Task: estimate the DFT-r2SCAN result for PbPdS$_2$ (lead palladium sulfide) (Imma, #74).
Answer: cell volume V (16 atoms) 358.0 Å³

Task: estimate the DFT-HSE06 result for CsRb$_2$Au$_3$Sb$_2$ (cesium rubidium gold antimonide) (R-3m, #166).
Answer: cell volume V (hexagonal axes, 24 atoms) 849.1 Å³